- Pt₂SrGe₂ in P4/nmm: r2SCAN+rVV10 unit cell volume (10 atoms) 194.3 Å³, volume per atom 19.43 Å³
- WIr₃O₈ in Immm: r2SCAN unit cell volume 260.6 Å³, number of atoms in the cell 24, volume per atom 10.86 Å³
- CdAlIn₆Mg₈ in I4/mmm: MACE-MPA-0 (machine-learned potential) unit cell volume 729.7 Å³, number of atoms in the cell 32
- PaAgCs₂Te₄ in Fddd: r2SCAN unit cell volume (Z = 8) 3014 Å³